Computed values

crystal; space group; system; functional; result
rhombohedral MgS; No. 160; P atom occupying a S lattice site (P(S)), 3a (0, 0, 0.31), allowed μi giving the lowest defect ΔHf; r2SCAN with HSE06 band edges; "charge-state +3 formation energy (EF at the VB maximum) -0.79 eV; charge-state +2 formation energy (EF at the VB maximum) -0.36 eV; charge-state +1 formation energy (EF at the VB maximum) 0.53 eV; charge-state 0 formation energy (EF at the VB maximum) 1.73 eV; charge-state -1 formation energy (EF at the VB maximum) 3.77 eV"
ordered Hf0.5Zr0.5O2; No. 4; Sb atom occupying a Zr lattice site (Sb(Zr)), in the growth environment that most promotes this defect; r2SCAN with HSE06 band edges; "charge-state +1 formation energy (EF at the VB maximum) -2.16 eV; charge-state 0 formation energy (EF at the VB maximum) 1.24 eV; charge-state -1 formation energy (EF at the VB maximum) 4.13 eV"